When Cu3AsS4 in #7 is calculated with r2SCAN+D4 (remark: doubtful: it includes the strain energy of another functional's geometry), the energy relative to the I-42m order is 62.40 meV/atom.